Mn3Ga2Al (No. 65) / DFT-r2SCAN / maximum integrated spin magnetization within an atomic sphere 3.37 Bohr magnetons
mullite-type YbMn2O5 / r2SCAN+U / maximum integrated spin magnetization within an atomic sphere 3.25 Bohr magnetons / average spin splitting within 1 eV below the valence band maximum 0.012 eV / avg. spin splitting (CBM to CBM + 1 eV) 0.004 eV / maximum spin polarisation of the current 25 %
CmVO4 (No. 141) / DFT-r2SCAN / maximum integrated spin magnetization within an atomic sphere 6.44 Bohr magnetons
V5CrGe2 (No. 115) / DFT-r2SCAN / maximum integrated spin magnetization within an atomic sphere 1.50 Bohr magnetons
Ta2Mn3Ge (No. 194) / DFT-r2SCAN / maximum integrated spin magnetization within an atomic sphere 2.18 Bohr magnetons / ΔE (lowest non-altermagnetic order minus lowest altermagnetic order) -13 meV per magnetic atom
Sr2NbMoO6 (No. 14) / r2SCAN+U / maximum integrated spin magnetization within an atomic sphere 1.64 Bohr magnetons / average spin splitting within 1 eV below the valence band maximum 0.009 eV / avg. spin splitting (CBM to CBM + 1 eV) 0.013 eV / ΔE (lowest non-altermagnetic order minus lowest altermagnetic order) 0.6 meV per magnetic atom
Ti4CoIr3 (No. 139) / DFT-r2SCAN / maximum integrated spin magnetization within an atomic sphere 1.74 Bohr magnetons
AgCl2 (No. 12) / r2SCAN+rVV10 / maximum integrated spin magnetization within an atomic sphere 0.35 Bohr magnetons
MoCr5Rh6 (No. 10) / DFT-r2SCAN / maximum integrated spin magnetization within an atomic sphere 2.95 Bohr magnetons
Mn2AgAu9 (No. 123) / DFT-r2SCAN / maximum integrated spin magnetization within an atomic sphere 4.38 Bohr magnetons
VRhGe (No. 62) / DFT-r2SCAN / maximum integrated spin magnetization within an atomic sphere 1.93 Bohr magnetons / ΔE (lowest non-altermagnetic order minus lowest altermagnetic order) -39 meV per magnetic atom
CuMoO4 (No. 2) / r2SCAN+U / maximum integrated spin magnetization within an atomic sphere 0.70 Bohr magnetons
YMnB4 (Pbam) / DFT-r2SCAN / maximum integrated spin magnetization within an atomic sphere 2.22 Bohr magnetons / ΔE (lowest non-altermagnetic order minus lowest altermagnetic order) -1.1 meV per magnetic atom
Ti2IrAu (No. 123) / DFT-r2SCAN / maximum integrated spin magnetization within an atomic sphere 0.54 Bohr magnetons
MnIn2Cl2F2 (No. 12) / r2SCAN+U+rVV10 / maximum integrated spin magnetization within an atomic sphere 4.19 Bohr magnetons
C16H18Cu3N2O18P4 (P-1) / r2SCAN+rVV10 / maximum integrated spin magnetization within an atomic sphere 0.70 Bohr magnetons